formula	space group	case	theory	remark	result
RaBa2Cl6	Immm	-	the Bethe-Salpeter equation (on r2SCAN's bands)	-	S_1 exciton binding energy (BSE) 1.089 eV; energy of the first bright exciton relative to the lowest singlet exciton 208 meV; total oscillator strength of the first bright excitonic transition 0.18 per nm³; oscillator strength of the first bright exciton along its strongest polarization direction 0.6 per nm³; E(S_1) − E(T_1) 152.0 meV
Mg2TiB6	P6/mmm	-	PBE	-	heat of formation -0.41 eV atom⁻¹
KRhTe2	P-3m1	-	r2SCAN+rVV10	-	net magnetic moment μ 0.00 μB/atom
Pt2Si	I4/mmm	at 1.5 GPa	SevenNet-l3i5 (machine-learned potential)	doubtful: this method may have relaxed the cell to another structure than the given one	lowest Γ-point phonon frequency excluding acoustic modes (imaginary reported as negative) 129.9 cm⁻¹
K3AuS3	P42/mnm	-	r2SCAN+rVV10	-	cell volume per atom 29.1 Å^3/atom
TmPdGe	Imm2	-	PBE	-	ρ_calc 10.07 g/cm3; electronic density of states at the Fermi level N(E_F) 0.37 per eV per atom
LiScC	Pnma	-	HSE06	-	heat of formation -0.22 eV atom⁻¹
c-BN	-	(001) biaxial strain, ε_∥ = -4.5%, ε_⊥ = 0	GFN1-xTB (tight binding)	-	lowest Γ-point phonon frequency excluding acoustic modes (imaginary reported as negative) 1111 cm⁻¹
alpha-PtO2	P-3m1	sheet, 2 layers	r2SCAN+D3(BJ)	-	cleavage energy E_cl 0.49 J m⁻²
YCuS2	Pnma	-	r2SCAN+D4	-	heat of formation -1.61 eV atom⁻¹
Cu3Au-type Nb3Si(111)	-	-	r2SCAN	-	work function φ 4.63 eV
InSe: monolayer InSe with 1 Au and 2 O added, and 1 Se removed, structure add191	-	-	PBEsol	-	E − E_initial -1.90 eV